Simulation summary

BaYSe2F (space group P4/mmm) by mBEEF → unit cell volume 137.7 Å³, number of atoms in the cell 5
ordered K0.5Na0.5MgP (space group P4mm) by mBEEF → unit cell volume 138.4 Å³, number of atoms in the cell 6
HfSnS4 (space group P-4m2) by GGA-PBE → unit cell volume 131.2 Å³, number of atoms in the cell 6
HfV3S6 (space group R-3) by r²SCAN → unit cell volume (hexagonal axes, Z = 6) 1169 Å³
LiZn2GaO4 (space group I-42m) by SevenNet-l3i5 (machine-learned potential) → unit cell volume 189.3 Å³, number of formula units Z 2, volume per atom 11.83 Å³
Ca2RhN2 (space group I4/mmm) by optB88-vdW → unit cell volume 159.6 Å³, number of atoms in the cell 10
Ba2P2S6 (barium hexathiohypodiphosphate) (space group P2_1/c) by r²SCAN → unit cell volume 528.4 Å³, number of atoms in the cell 20
Cs2VBr4I2 (space group I4/mmm) by r²SCAN → unit cell volume 674.0 Å³, number of formula units Z 2
NbMoN2 (space group P-6m2) by r²SCAN → unit cell volume 83.25 Å³, number of atoms in the cell 8
AlVO4 (space group Pnc2) by r²SCAN → unit cell volume 110.4 Å³, number of formula units Z 2
Sc7Sn3N2 (space group I4/mmm) by r²SCAN → unit cell volume (24 atoms) 462.5 Å³
HfNi2Si2 (space group I4/mmm) by HSE12s → unit cell volume 132.8 Å³, number of atoms in the cell 10, volume per atom 13.28 Å³
CaFeScO4 (space group P4_122) by r2SCAN+U → unit cell volume 349.4 Å³, number of formula units Z 4, volume per atom 12.48 Å³
Sc5Pt4Sn (space group P4/mmm) by PET-OMat-S (machine-learned potential) → unit cell volume 191.3 Å³, number of formula units Z 1, volume per atom 19.13 Å³
Sr4CuFe3O12 (space group Im-3m) by r2SCAN+U → unit cell volume 456.0 Å³, number of atoms in the cell 40
IrAl3 (space group Cmcm) by PET-MAD-S 1.6 (machine-learned potential) → unit cell volume (16 atoms) 240.0 Å³
FeAs2P2 (space group C2221) by GGA-PBE → unit cell volume (20 atoms) 321.4 Å³, volume per atom 16.07 Å³
BaAg3Ga (space group I4mm) by r2SCAN+SOC → unit cell volume (10 atoms) 240.8 Å³
CaMgAsI (space group Pmm2) by MS2 → unit cell volume 146.4 Å³, number of atoms in the cell 4
Zr3AuAl3Si2 (space group P-62m) by HSE12s+SOC → unit cell volume 155.1 Å³, number of formula units Z 1
W2C (ditungsten carbide) (space group Pbcn) by r2SCAN+SOC → unit cell volume (12 atoms) 149.2 Å³
Y2MnSe4 (space group Fd-3m) by r2SCAN+rVV10 → unit cell volume 1533 Å³, number of formula units Z 8, volume per atom 27.37 Å³
InBNAs (space group R3m) by DFT-LDA → unit cell volume (hexagonal axes) 174.0 Å³, number of formula units Z 3
WO3 (space group Pnma) by r2SCAN+rVV10 → unit cell volume (16 atoms) 195.8 Å³
MgZn5O6 (space group Cm) by SevenNet-0 (machine-learned potential) → unit cell volume 297.1 Å³, number of atoms in the cell 24
L12 AuCu3 (space group Pm-3m) by OFR2 → unit cell volume (Z = 1) 51.32 Å³, volume per atom 12.83 Å³
Th3P4-type titanium(IV) nitride (space group I-43d) by r²SCAN → unit cell volume (Z = 4) 255.6 Å³, volume per atom 9.130 Å³
Pb4Te2Br3Cl (space group Cm) by rVV10 → unit cell volume 698.8 Å³, number of formula units Z 2
Rb2Li4O3 (space group I4/mmm) by r2SCAN+rVV10 → unit cell volume (Z = 2) 227.3 Å³
YHfInGa (space group F-43m) by r²SCAN → unit cell volume 355.2 Å³, number of formula units Z 4
Ba3CaRh8In4 (space group R-3m) by r²SCAN → unit cell volume (hexagonal axes) 1211 Å³, number of atoms in the cell 48, volume per atom 25.23 Å³
rock-salt TiN (space group Fm-3m) by PW91 → unit cell volume (8 atoms) 76.65 Å³